Simulation summary

[r2SCAN meta-GGA] Y3Mg3RhPtCu (#174): Vzz(Y) = 4.14 ×10²¹ V/m², η of the EFG at Y = 0.63, Vzz(Mg) = -0.40 ×10²¹ V/m², η of the EFG at Mg = 0.22, magnitude of CQ(Mg) = 1.92 MHz, highest nuclear quadrupole resonance frequency of magnesium = 0.571 MHz
[r²SCAN+U] Sr6Ni5O15 (#148): B0 = 113 GPa
[r²SCAN+rVV10 and r²SCAN] ordered Cd0.8Zn0.2Se (#160) (remark: signs depend on the cell's orientation): piezoelectric constant d15 = -6.8 pC/N, piezoelectric constant d22 = -2.3 pC/N, piezoelectric constant d31 = -2.4 pC/N, piezoelectric constant d33 = 4.2 pC/N
[HSE06 hybrid DFT] Al3Sc2In2N7 (I4/mmm), +0.75% biaxial strain in the (001) plane: calculated band gap = 1.76 eV
[r2SCAN meta-GGA] Ca3WInAs5 (Cm): average volume per atom = 25.0 Å³ per atom
[r2SCAN meta-GGA] Al2Sb3F15 (#146): ρ = 3.95 g/cm^3, E_compound − E_competing phases = 64 meV atom⁻¹, E_coh per atom = 4.37 eV/atom
[r2SCAN meta-GGA] Sr2AgIn (P21/m): position of the reflectivity dip = 420 nm, reflectance at the dip = 40 %
[r²SCAN+rVV10] HgCdS2 (P21/m): calculated band gap = 0.89 eV
[PET-MAD-S 1.6 (machine-learned potential)] Ga2Al4PNAs4 (#8), +4.5% [001]/[010] shear strain: lowest zone-centre optic mode frequency (negative when imaginary) = 82.71 cm-1
[r2SCAN meta-GGA] Zn2SiO4 phase II: lowest zone-centre optic mode frequency (negative when imaginary) = 103.6 cm-1, mean electronic dielectric constant ε∞ = 3.217, long-wavelength refractive index n∞ averaged over polarisation directions = 1.794, extraordinary minus ordinary refractive index = -0.020 [lab value: Zn2SiO4 (willemite): refractive index = 1.691 (natural mineral); Zn2SiO4 (β): size of the birefringence = 0.009 (at 589 nm)]
[MACE-MPA-0 (machine-learned potential)] V2IrCu (P4/mmm): lowest zone-centre optic mode frequency (negative when imaginary) = 76.98 cm-1
[HSEsol] Ti3Mo4 (#139), under biaxial strain of -0.8% in the (001) plane: electronic density of states near the Fermi level (within about 0.2 eV) = 0.746 states/eV per atom, ΔE vs. the undeformed cell = 2.069 meV atom⁻¹, average in-plane normal stress (+ tensile, − compressive) = -3.110 GPa
[HSE06 hybrid DFT] Sr4MnPdO6 (#12) (remark: doubtful): formation energy per atom = -2.29 eV/atom
[GGA-PBEsol] NaAgS (#67): B0 = 30 GPa
[r²SCAN+rVV10] Ca2S (#166): unscreened Drude plasma frequency ħω_p = 1.97 eV, minimum unscreened ħω_p over polarizations = 1.04 eV, lowest plasmon energy = 2.19 eV, energy width of the transparent range above the plasmon = 0.00 eV, negative of the ratio of the real to the imaginary part of the permittivity at 633 nm = 1.4, absorptance averaged over the solar spectrum in the opaque limit = 56 %
[r²SCAN+U+rVV10 shifted to the HSE06 gap] Co5(TeO3)4Cl2 (#15): refractive index n at 52° from [100] (λ = 589 nm) = 2.03, 589 nm refractive index for polarization 18° off the c-axis = 2.15, refractive index for 589 nm light polarised parallel to the b-axis = 2.16